- Al3BN2As2 (Cm): r2SCAN meta-GGA unit cell volume (16 atoms) 223.3 Å³
- Cd3AsTe2 (Cmc2_1, no. 36): r2SCAN+rVV10 unit cell volume (24 atoms) 767.3 Å³
- CoZr2 (I4/mcm, no. 140): DFT (PBEsol) unit cell volume 211.6 Å³, number of formula units Z 4
- In2SeS (P-6m2, no. 187): r2SCAN+D3(BJ) unit cell volume 224.3 Å³, number of formula units Z 2
- TiMg2O4 (R3m, no. 160): r2SCAN meta-GGA unit cell volume (hexagonal axes) 449.0 Å³, number of formula units Z 6, volume per atom 10.69 Å³
- PuKO3 (Pm-3m, no. 221): r2SCAN+U unit cell volume (Z = 1) 77.55 Å³
- InHg7S6Cl5 (P-1, no. 2): r2SCAN+D4 unit cell volume (38 atoms) 969.4 Å³
- SnAg5Sb (P4/mmm, no. 123): vdW-DF3-opt1 unit cell volume 141.9 Å³, number of atoms in the cell 7
- Ni4DyLa (F-43m, no. 216): r2SCAN meta-GGA unit cell volume (24 atoms) 372.7 Å³
- cubic perovskite FeBaO3: DFT (PBE) unit cell volume 62.10 Å³, number of formula units Z 1, volume per atom 12.42 Å³
- Nb6C2ON3 (Cm, no. 8): HSE06 hybrid DFT unit cell volume 275.8 Å³, number of atoms in the cell 24, volume per atom 11.49 Å³
- HfSc5N6 (C2/m, no. 12): PET-OMat-S (machine-learned potential) unit cell volume 276.7 Å³, number of formula units Z 2